According to MACE-MPA-0 (machine-learned potential), AlBC (P-6m2) has a cell volume (Z = 1) of 29.67 Å³.